DFT results

Within r²SCAN, BaPaTaO6 in P-31c is found to have a per-atom electron population of the occupied Ta(5d) states of 2.3, a tantalum 5d band centre (filled states only, valence band top at zero) of -3.24 eV, a per-atom electron population of the occupied O(2p) states of 4.8 and an oxygen 2p band centre (filled states only, valence band top at zero) of -1.89 eV.
Within r2SCAN+rVV10, C7H6ClFO3S in P21/c is found to have a per-atom electron population of the occupied C(2p) states of 2.8, a carbon 2p band centre (filled states only, valence band top at zero) of -4.78 eV, a per-atom electron population of the occupied H(1s) states of 0.6, a hydrogen 1s band centre (filled states only, valence band top at zero) of -5.56 eV, a per-atom electron population of the occupied O(2p) states of 4.7 and an oxygen 2p band centre (filled states only, valence band top at zero) of -3.78 eV.
Co2Fe6NiY3 in R-3m was studied in r²SCAN, where its per-atom electron population of the occupied Ni(3d) states equals 8.8 and its mean energy of the filled nickel 3d states measured from the Fermi level equals -2.48 eV.
AsEuGeRu2 in I4mm was studied in r²SCAN, where its per-atom electron population of the occupied Eu(5d) states equals 1.7, its per-atom electron population of the occupied Eu(4f) states equals 6.8, its mean energy of the filled europium 4f states measured from the Fermi level equals -0.39 eV, its per-atom electron population of the occupied Ru(4d) states equals 7.4, its mean energy of the filled ruthenium 4d states measured from the Fermi level equals -2.33 eV and its per-atom electron population of the occupied Ge(4s) states equals 1.3.